First-principles data

DFT-PBEsol run on monoclinic In4Al2NSbAs4 (space group Pm, monoclinic) finished: unit cell volume (12 atoms) = 297.1 Å³
r²SCAN+D3(BJ) run on In2TeSe (space group Cm) finished: cell volume V = 525.8 Å³, number of formula units Z = 4, volume per atom = 32.86 Å³
r²SCAN+U+rVV10 run on tetragonal Mg3NiO4 (space group I4/mmm, tetragonal) finished: volume of the unit cell = 147.0 Å³, number of formula units Z = 2
SG4 run on rhombohedral Al (space group R-3m, rhombohedral) finished: volume of the unit cell (hexagonal axes, 3 atoms) = 48.45 Å³, volume per atom = 16.15 Å³